Calculations on LuUCu4Si4 (P4/mmm) with r2SCAN yield an occupation n_5f per U atom of 2.9, a U 5f-band center vs. E_F (occupied states) of -0.61 eV, an occupation n_3d per Cu atom of 9.7, a Cu 3d-band center vs. E_F (occupied states) of -3.99 eV, an occupation n_3p per Si atom of 3.1 and a Si 3p-band center vs. E_F (occupied states) of -3.80 eV.